First-principles data

compound  space group  functional  mean Bader basin volume (C) [Å³]  mean Bader basin volume (H) [Å³]  mean Bader basin volume (O) [Å³]  mean Bader basin volume (N) [Å³]
C20H28N2O10  P-1, #2  r2SCAN+rVV10  8.7  4.5  17.1  16.0